First-principles data

According to HSE06, Cu2Al (P2_1/m) has a cell volume V of 76.83 Å³, a number of formula units Z of 2 and a volume per atom of 12.80 Å³. At the PBEsol level, SnWO5 (I4mm) shows a cell volume V of 259.4 Å³ and a number of atoms in the cell of 14. According to PBE, Nd2Fe3Si2 (P2_1/c) has a cell volume V (Z = 4) of 521.6 Å³. At the HSE06 level, Ni3O8 (R-3) (remark: not the ground state) shows a cell volume V (hexagonal axes) of 321.2 Å³ and a number of formula units Z of 3.